DFT results

DFT (r2SCAN) gives LaMn2Ge2 (space group I4/mmm) a first-step N2 uptake by mass of 3.6 %.